Simulation summary

When KCr2OF5 in No. 123 is calculated with PBE+U, the volume of the unit cell is 243.7 Å³ and the number of atoms in the cell is 18.
When MnBe2As2 in No. 164 is calculated with r2SCAN meta-GGA, the volume of the unit cell (5 atoms) is 78.05 Å³.
When spinel ZnGa2O4 in No. 227 is calculated with r²SCAN+rVV10, the volume of the unit cell is 573.4 Å³ and the number of formula units Z is 8.
When MgLa3N in No. 47 is calculated with r2SCAN meta-GGA, the volume of the unit cell is 140.7 Å³, the number of atoms in the cell is 5 and the volume per atom is 28.14 Å³.
We ran MACE-MPA-0 (machine-learned potential) on Y2ScGaN4 in No. 5 and found that its volume of the unit cell is 417.5 Å³ and its number of atoms in the cell is 32.
When Sr3Ca3Sn2Si in No. 190 is calculated with r2SCAN meta-GGA, the volume of the unit cell (Z = 2) is 604.3 Å³.
When LiF is calculated with rSCAN, the volume of the unit cell (8 atoms) is 64.72 Å³.
When double perovskite Rb2AgSbCl6 is calculated with PET-MAD-S 1.6 (machine-learned potential), the volume of the unit cell (Z = 4) is 1200 Å³ and the volume per atom is 29.99 Å³.
We ran r2SCAN meta-GGA on W3ReGeAs5 in No. 8 and found that its volume of the unit cell is 345.4 Å³ and its number of formula units Z is 2.
When ZrTaSiGe in No. 25 is calculated with DFT (PBE), the volume of the unit cell is 140.6 Å³ and the number of formula units Z is 2.
When CoAu2CuSn4 in No. 156 is calculated with r²SCAN+rVV10, the volume of the unit cell (8 atoms) is 157.8 Å³.
When LuAgCuZn3 in No. 38 is calculated with r2SCAN meta-GGA, the volume of the unit cell (Z = 2) is 196.3 Å³.
We ran r²SCAN+rVV10 on GeS in No. 166 and found that its volume of the unit cell (hexagonal axes, 12 atoms) is 254.6 Å³.
We ran PET-OMat-S (machine-learned potential) on Au2CuSb4 in No. 166 and found that its volume of the unit cell (hexagonal axes, Z = 3) is 509.2 Å³.
When CuGeAsS in No. 31 is calculated with r²SCAN+rVV10, the volume of the unit cell is 158.7 Å³, the number of formula units Z is 2 and the volume per atom is 19.84 Å³.
When Tl2Te3 in Cc is calculated with AM05, the volume of the unit cell (20 atoms) is 689.6 Å³.
We ran DFT (PBE) on BaSrTe2 in No. 166 and found that its volume of the unit cell (hexagonal axes) is 491.0 Å³ and its number of formula units Z is 3.
When InGaTeSe in No. 156 is calculated with r²SCAN+rVV10, the volume of the unit cell is 119.5 Å³ and the number of atoms in the cell is 4.
We ran r²SCAN+D4 on AsTeSe2 in P1 and found that its volume of the unit cell is 269.0 Å³ and its number of atoms in the cell is 8.
When TaZnCd2In3 in No. 12 is calculated with MACE-MPA-0 (machine-learned potential), the volume of the unit cell (14 atoms) is 310.6 Å³ and the volume per atom is 22.19 Å³.
We ran HSE06 hybrid DFT on PbTa2O6 in No. 123 and found that its volume of the unit cell is 124.1 Å³ and its number of formula units Z is 1.
When rhombohedral LaGaO3 in R-3c is calculated with r2SCAN meta-GGA, the volume of the unit cell (hexagonal axes) is 353.7 Å³ and the number of formula units Z is 6.
We ran HSE06 hybrid DFT on La4SbTe3 in No. 65 and found that its volume of the unit cell (Z = 2) is 543.5 Å³.
When Cs2GeClBr3 in No. 71 is calculated with SCAN+rVV10, the volume of the unit cell (Z = 2) is 509.7 Å³.